Calculations on potassium metaplumbate (space group #193) with r2SCAN yield a Froehlich coupling parameter of the electron polaron of 1.64, an electron polaron binding energy of 87 meV, a conduction-band polaron mass of 0.55 m₀ and an average energy of the polar longitudinal-optic modes of 52 meV.